According to r2SCAN, ruarsite (RuAsS) (P21/c) has a vibrational free energy (50 K) of 48 meV/atom, a vibrational free energy (100 K) of 47 meV/atom, a vibrational free energy (200 K) of 37 meV/atom, a vibrational free energy (298 K) of 17 meV/atom, a vibrational free energy (600 K) of -82 meV/atom and a vibrational free energy (1000 K) of -272 meV/atom.

According to r²SCAN+rVV10, Cu2ZnGeTe3S (Cm, monoclinic) has a vibrational free energy (50 K) of 27 meV/atom, a vibrational free energy (100 K) of 21 meV/atom, a vibrational free energy (200 K) of -2 meV/atom, a vibrational free energy (298 K) of -36 meV/atom, a vibrational free energy (600 K) of -183 meV/atom and a vibrational free energy (1000 K) of -439 meV/atom.

According to r2SCAN, cubic Hf3N4 (I-43d, cubic) has a vibrational free energy (50 K) of 67 meV/atom, a vibrational free energy (100 K) of 65 meV/atom, a vibrational free energy (200 K) of 55 meV/atom, a vibrational free energy (298 K) of 38 meV/atom, a vibrational free energy (600 K) of -50 meV/atom and a vibrational free energy (1000 K) of -222 meV/atom.

At the r2SCAN level, Fe2Co3Ge (P-3m1, trigonal) shows a vibrational free energy (50 K) of 40 meV/atom, a vibrational free energy (100 K) of 39 meV/atom, a vibrational free energy (200 K) of 27 meV/atom, a vibrational free energy (298 K) of 5 meV/atom, a vibrational free energy (600 K) of -105 meV/atom and a vibrational free energy (1000 K) of -309 meV/atom.

At the r²SCAN+rVV10 level, Sr2SnS4 (Ama2) shows a vibrational free energy (50 K) of 32 meV/atom, a vibrational free energy (100 K) of 28 meV/atom, a vibrational free energy (200 K) of 7 meV/atom, a vibrational free energy (298 K) of -24 meV/atom, a vibrational free energy (600 K) of -161 meV/atom and a vibrational free energy (1000 K) of -402 meV/atom.

At the r2SCAN level, Sr3GaRhO6 (R-3c, rhombohedral) shows a vibrational free energy (50 K) of 55 meV/atom, a vibrational free energy (100 K) of 54 meV/atom, a vibrational free energy (200 K) of 43 meV/atom, a vibrational free energy (298 K) of 23 meV/atom, a vibrational free energy (600 K) of -74 meV/atom and a vibrational free energy (1000 K) of -260 meV/atom.

According to r²SCAN+U, Ca2ScWO6 (P21/c) has a vibrational free energy (50 K) of 62 meV/atom, a vibrational free energy (100 K) of 61 meV/atom, a vibrational free energy (200 K) of 52 meV/atom, a vibrational free energy (298 K) of 36 meV/atom, a vibrational free energy (600 K) of -52 meV/atom and a vibrational free energy (1000 K) of -225 meV/atom.

At the r2SCAN level, baddeleyite-type NbON (P21/c, monoclinic) shows a vibrational free energy (50 K) of 78 meV/atom, a vibrational free energy (100 K) of 77 meV/atom, a vibrational free energy (200 K) of 72 meV/atom, a vibrational free energy (298 K) of 60 meV/atom, a vibrational free energy (600 K) of -11 meV/atom and a vibrational free energy (1000 K) of -159 meV/atom.

At the r2SCAN level, famatinite-type Cu3AsSe4 shows a vibrational free energy (50 K) of 25 meV/atom, a vibrational free energy (100 K) of 20 meV/atom, a vibrational free energy (200 K) of -3 meV/atom, a vibrational free energy (298 K) of -37 meV/atom, a vibrational free energy (600 K) of -186 meV/atom and a vibrational free energy (1000 K) of -443 meV/atom.

At the r2SCAN level, Sr2Np2O7 (P21/m, monoclinic) shows a vibrational free energy (50 K) of 53 meV/atom, a vibrational free energy (100 K) of 51 meV/atom, a vibrational free energy (200 K) of 38 meV/atom, a vibrational free energy (298 K) of 17 meV/atom, a vibrational free energy (600 K) of -87 meV/atom and a vibrational free energy (1000 K) of -281 meV/atom.

At the r2SCAN level, x-Ca2SiO4 shows a vibrational free energy (50 K) of 76 meV/atom, a vibrational free energy (100 K) of 75 meV/atom, a vibrational free energy (200 K) of 66 meV/atom, a vibrational free energy (298 K) of 50 meV/atom, a vibrational free energy (600 K) of -31 meV/atom and a vibrational free energy (1000 K) of -194 meV/atom.

At the r2SCAN level, BaHg2O2Cl2 (P4/mbm, tetragonal) shows a vibrational free energy (50 K) of 33 meV/atom, a vibrational free energy (100 K) of 27 meV/atom, a vibrational free energy (200 K) of 3 meV/atom, a vibrational free energy (298 K) of -31 meV/atom, a vibrational free energy (600 K) of -177 meV/atom and a vibrational free energy (1000 K) of -429 meV/atom.

According to r²SCAN+rVV10, BiSF (Pnma, orthorhombic) has a vibrational free energy (50 K) of 32 meV/atom, a vibrational free energy (100 K) of 27 meV/atom, a vibrational free energy (200 K) of 7 meV/atom, a vibrational free energy (298 K) of -24 meV/atom, a vibrational free energy (600 K) of -161 meV/atom and a vibrational free energy (1000 K) of -403 meV/atom.

At the r2SCAN level, CaRh6As4 (P-6m2, hexagonal) shows a vibrational free energy (50 K) of 31 meV/atom, a vibrational free energy (100 K) of 27 meV/atom, a vibrational free energy (200 K) of 9 meV/atom, a vibrational free energy (298 K) of -20 meV/atom, a vibrational free energy (600 K) of -151 meV/atom and a vibrational free energy (1000 K) of -386 meV/atom.

At the r²SCAN+rVV10 level, BaAl2S4 (P4/nbm, tetragonal) shows a vibrational free energy (50 K) of 46 meV/atom, a vibrational free energy (100 K) of 43 meV/atom, a vibrational free energy (200 K) of 28 meV/atom, a vibrational free energy (298 K) of 4 meV/atom, a vibrational free energy (600 K) of -110 meV/atom and a vibrational free energy (1000 K) of -319 meV/atom.

At the r2SCAN level, NbGe (P213) shows a vibrational free energy (50 K) of 33 meV/atom, a vibrational free energy (100 K) of 30 meV/atom, a vibrational free energy (200 K) of 13 meV/atom, a vibrational free energy (298 K) of -15 meV/atom, a vibrational free energy (600 K) of -142 meV/atom and a vibrational free energy (1000 K) of -370 meV/atom.